| compound | space group | method | unit cell volume [Å³] | number of atoms in the cell |
|---|---|---|---|---|
| Fe15O16 | P1, #1 | HSE06 | 321.2 | 31 |